First-principles data

Al3ZnPd4 (No. 166) was studied in r2SCAN, where its formation energy equals -0.82 eV per atom. Within r2SCAN+rVV10, Ba7In2SbN2 (Cmmm) is found to have a formation energy of -0.80 eV per atom.